{"compound": "MoₓW₁₋ₓSe₂ (x = 0.5)", "space_group": "P6₃/mmc", "system": "random substitutional alloy", "method": "r²SCAN+rVV10", "ΔEf [eV atom⁻¹]": -0.69}
{"compound": "tetragonal barium dioxide", "space_group": "I4/mmm", "system": "barium-site zirconium (Zr(Ba)), on 1 of 16 sublattice sites", "method": "WC", "remark": "doubtful: it includes the strain energy of another functional's geometry", "energy of substitution [eV]": -1.68}
{"compound": "Li₂SbPO₂F₆", "space_group": "P1", "method": "r2SCAN", "oxygen 2p occupation number per atom": 5.0, "occupied O 2p band center relative to the valence band maximum [eV]": -2.73, "fluorine 2p occupation number per atom": 5.6, "occupied F 2p band center relative to the valence band maximum [eV]": -3.99}
{"compound": "LiNO3", "space_group": "R-3c", "method": "r2SCAN", "electron–LO-phonon coupling constant αe": 7.65, "hole polaron coupling constant (Froehlich alpha)": 11.4, "average ħω_LO [meV]": 66}
{"compound": "MgTe", "space_group": "Cm", "method": "HSE06", "calculated VBM–CBM gap [eV]": 3.27, "observed": "MgTe (zincblende, F-43m): band gap = 3.4 eV (direct, low temperature)"}
{"compound": "Li2CN2", "space_group": "I4/mmm", "method": "r2SCAN", "cV(298 K) [J g⁻¹ K⁻¹]": 1.49}
{"compound": "CsPO2F2", "space_group": "Pnma", "method": "r2SCAN", "ΔEf [eV atom⁻¹]": -2.72}
{"compound": "trirutile Al₂TeO₆", "system": "positive charge carriers (holes)", "method": "r²SCAN + SOC", "Seebeck coefficient at 600 K and a carrier concentration of 1e+18 cm⁻³ [μV/K]": 625, "Seebeck coefficient at 600 K and a carrier concentration of 1e+19 cm⁻³ [μV/K]": 427, "Seebeck coefficient at 600 K and a carrier concentration of 1e+20 cm⁻³ [μV/K]": 236, "Seebeck coefficient at 600 K and a carrier concentration of 1e+21 cm⁻³ [μV/K]": 81}